C₄H₈N₃O₄P (No. 1) was studied in HSE06+D3, where its longest P–neighbour distance in the first coordination sphere equals 1.567 Å.